{"compound": "Al2Ti2GeO9", "space_group": "C2/c", "method": "GLLB-SC", "computed offset of the lowest direct bandgap above the fundamental bandgap with the GLLB-SC functional [eV]": 0.15}
{"compound": "ordered MgIn₀.₈Ga₀.₂", "space_group": "P4/mmm", "method": "r2SCAN", "ratio of absorption cross-section to particle volume for a small sphere suspended in water at wavelengths of 400 to 700 nm [μm²/μm³]": 6.2, "ratio of absorption cross-section to particle volume for a small sphere suspended in water at wavelengths of 700 to 1350 nm [μm²/μm³]": 2.8}